YScC (space group P2/m) by PET-OMat-S (machine-learned potential) => volume per atom 20.4 Å³ per atom
La2Pt3ZnAl4 (space group P-4m2) by r2SCAN meta-GGA => R(450 nm) 52 %, R(550 nm) 56 %, R(633 nm) 59 %, R(650 nm) 61 %